Computed values

KAgSbSe3 in P21/m / r²SCAN+rVV10 / partial DOS of Ag 4d states at EF per eV and Ag atom: 0.22 / partial DOS of Sb 5s states at EF per eV and Sb atom: 0.50 / partial DOS of Sb 5p states at EF per eV and Sb atom: 0.041 / partial DOS of Se 4p states at EF per eV and Se atom: 0.86
BaPbAl4Se4Te4 in C222 / AM05 / me*: 1.05 m_e
SrThBr6 in Pmma, free carriers (electrons) / r²SCAN + SOC (remark: The electrons are so heavy that they may hop rather than move in bands, which the calculation assumes) / S (600 K, doping 1e+18 cm⁻³): -770 μV K⁻¹ / S (600 K, doping 1e+19 cm⁻³): -572 μV K⁻¹ / S (600 K, doping 1e+20 cm⁻³): -373 μV K⁻¹ / S (600 K, doping 1e+21 cm⁻³): -172 μV K⁻¹
Na4TbY3S8 in R-3m / r²SCAN / mn* parallel to the (001) plane: 0.51 m_e / effective mass of electrons along the crystallographic c axis: 0.73 m_e